Calculated properties

Sr2ZnNbO6 (#14) by r2SCAN => ⟨q_Bader⟩(Sr) 1.64 e, ⟨q_Bader⟩(Zn) 1.48 e, ⟨q_Bader⟩(Nb) 2.79 e, ⟨q_Bader⟩(O) -1.26 e
laurionite-type Pb(OH)I, valence-band holes by HSE06+SOC => thermopower at 600 K for a doping level of 1e+18 cm⁻³ 725 μV/K, thermopower at 600 K for a doping level of 1e+19 cm⁻³ 527 μV/K, thermopower at 600 K for a doping level of 1e+20 cm⁻³ 332 μV/K, thermopower at 600 K for a doping level of 1e+21 cm⁻³ 160 μV/K
Cs2S2O6 (#186), (11-20) surface, O termination above CsSO, from the bulk band edges by HSE06 => surface EA 0.77 eV
Nb2Ni2Sn (P42/mnm) by r2SCAN => Ni local moment 0.10 μB